First-principles data

Crystal, Symmetry, Theory, Result
tetragonal MgTaZn₂, P4/mmm, DFT-r2SCAN, elastic constant (C11) 208 GPa; elastic constant (C12) 47.9 GPa; elastic constant (C13) 78.6 GPa; elastic constant (C33) 119 GPa; elastic constant (C44) 106 GPa; elastic constant (C66) 35.6 GPa
orthorhombic Li₄Ba₃As₄, Immm, DFT-r2SCAN, elastic constant (C11) 84.8 GPa; elastic constant (C12) 26.9 GPa; elastic constant (C13) 29.4 GPa; elastic constant (C22) 69.1 GPa; elastic constant (C23) 9.6 GPa; elastic constant (C33) 75.3 GPa